Simulation summary

Formula & Symmetry & Case & Method & Result \\
\hline
Bi2La6AsTe3 & C2/m & - & r2SCAN+rVV10 & Fermi-level density of states g(EF) in the presence of SOC 0.43 per eV per atom \\
CrYF6 & C2/m & - & r2SCAN+U+rVV10 & number of 4d electrons per yttrium atom in filled states 0.9; Y 4d-band center vs. VBM (occupied states) -4.35 eV; number of 3d electrons per chromium atom in filled states 3.9; Cr 3d-band center vs. VBM (occupied states) -2.02 eV; number of 2p electrons per fluorine atom in filled states 5.6; F 2p-band center vs. VBM (occupied states) -3.61 eV \\
Hg0.0625Zn0.9375S0.75Se0.25/ZnS heterojunction on ZnS(001) & - & - & HSE06 + spin-orbit coupling & CBM of ZnS relative to Hg0.0625Zn0.9375S0.75Se0.25 0.299 eV; VBM of Hg0.0625Zn0.9375S0.75Se0.25 relative to ZnS 0.384 eV; theoretical band gap of Hg0.0625Zn0.9375S0.75Se0.25 2.705 eV; theoretical band gap of ZnS 3.388 eV \\
AgPS & Pnma & +2.4% biaxial strain parallel to (001), zero out-of-plane strain & DFT (r2SCAN) & lowest optical-branch frequency at the BZ center (negative for an imaginary mode) 23.69 cm^-1 \\